DFT results

r²SCAN run on ScTi2Co3 [P4/mmm] finished: net moment = 2.05 μB/formula unit
r²SCAN run on monoclinic Ag₂MnC₂O₆ [P2₁/c] finished: magnetic moment per formula unit = 0.00 μB
r²SCAN run on monoclinic CuSn₂(AsO₄)₃ [Cc] finished: magnetic moment = 0.00 μB per formula unit
PBEsol+SOC run on rhombohedral LiUO₃ [R3̄c] (remark: another spin order may be lower) finished: total magnetic moment per formula unit = 0.74 μB
HSE06+D3 run on monoclinic Fe₈O₉(OH)₆ [C2] finished: total magnetic moment = 0.00 μB/formula unit
r²SCAN+U run on ScCrF5 [C2/c] (remark: the magnetic order is undecided) finished: magnetic moment = 4.00 μB per formula unit
r²SCAN run on Tm2Pd2In [P4/mbm] (remark: other calculations of this phase find no net moment) finished: magnetic moment = 3.30 μB per formula unit
r²SCAN+rVV10 run on tetragonal CsSn₂Br₅ [I4/mcm] finished: net magnetic moment = 0.00 μB per formula unit
GGA-PBEsol run on tetragonal UPTe [I4/mmm] (remark: other calculations of this phase find no net moment) finished: net magnetic moment = 1.49 μB per formula unit
r²SCAN+rVV10 run on monoclinic ZrBrCl [Pm] finished: net moment = 0.00 μB per formula unit
GGA-PBEsol run on hexagonal YMnC₂ [P6₃/mmc] (remark: other calculations of this phase find no net moment) finished: net magnetic moment per formula unit = 1.60 μB
r²SCAN+U run on trigonal Cd₂NiO₃ [P3̄m1] finished: net magnetic moment per formula unit = 0.00 μB
r²SCAN run on Ca8Mn15CoP16 [P1] finished: total magnetic moment per formula unit = 2.0 μB
r²SCAN run on tetragonal Al₂TeSe₂ [I4₁md] finished: magnetic moment per formula unit = 0.00 μB
r²SCAN+rVV10 run on rhombohedral MgCd(BF₄)F₃ [R3̄] finished: net moment = 0.00 μB per formula unit
GGA-PBE run on rhombohedral V₃B₂O₈ [R3m] finished: magnetic moment = 0.00 μB per formula unit
r²SCAN+rVV10 run on rhombohedral GaSn₂Sb [R3̄m] finished: net moment = 0.00 μB/formula unit
LAK run on Na2Be4SiP2 [I4/mmm] finished: total magnetic moment = 0.00 μB/formula unit
r²SCAN+rVV10 run on cubic MgRh₃B [Pm3̄m] finished: total spin moment = 0.00 μB per formula unit
HSE run on tetragonal AlCrSbO₆ [P4₂nm] finished: total magnetic moment = 0.00 μB/formula unit
r²SCAN run on rhombohedral LaNi₈ [R3̄m] finished: net magnetic moment per formula unit = 4.24 μB
r²SCAN run on orthorhombic Gd₂Co₂Si₅Ge [Amm2] (remark: another spin order may be lower) finished: magnetic moment per formula unit = 13.91 μB
r²SCAN run on trigonal ScCuAsCl [P3̄m1] finished: net magnetic moment per formula unit = 0.00 μB
r²SCAN+rVV10 run on monoclinic Co₂Au₂Se₅ [Pm] (remark: the magnetic order is undecided) finished: magnetic moment = 1.66 μB/formula unit